DFT results

BaCr3(BO3)4 (No. 155) by r²SCAN+U => log moment slope with log volume 0.44, hydrostatic bulk modulus 157 GPa
TiTeSe (No. 10) by r²SCAN+rVV10 => bulk modulus 32 GPa
Sc2S3 (C2/m), interstitial S by r²SCAN with HSE06 band edges => unpaired electrons (charge +2) 0.00, unpaired electrons (charge +1) 1, unpaired electrons (charge 0) 0.00
Ag2PbCdCl6 (No. 146) by SOGGA => computed band gap 2.50 eV
YbYHf2Si8C3N11 (P1), temperature: 300 by r2SCAN meta-GGA => lattice thermal conductivity along c at 300 K by the Boltzmann equation in r2SCAN 2.10 W/(m K)
cubic LaMn7O12 by r2SCAN meta-GGA => computed band gap 0.00 eV
CuNbF6 (No. 163) by r2SCAN meta-GGA => hole mass (in the ab plane) 12 m_e, hole mass (along c) 5.8 m_e
CuAl4 (R-3m) by DFT-LDA => density of states within about 0.2 eV of the Fermi level 0.369 states/eV per atom